Ca₂RuSbO₆ in P2₁/c, No. 14, 300 K | DFT (r2SCAN) | phononic part of the thermal conductivity: 6.8 W m-1 K-1 | lattice thermal conductivity without isotope scattering: 6.8 W m-1 K-1 | lattice thermal conductivity at a grain size of 100 nm: 4.7 W m-1 K-1 | thermal diffusivity of the lattice: 2.5 mm²/s | volumetric specific heat at constant volume: 2.75 MJ/(m³ K) | mode-heat-capacity-weighted average anharmonic linewidth as a percentage of frequency: 1.7
NaInSi2O6 in C2/c, at 600 K | DFT (r2SCAN) | phonon thermal conductivity along the a axis: 2.0 W m-1 K-1 | κph ∥ b: 1.8 W m-1 K-1 | c-axis lattice thermal conductivity: 3.8 W m-1 K-1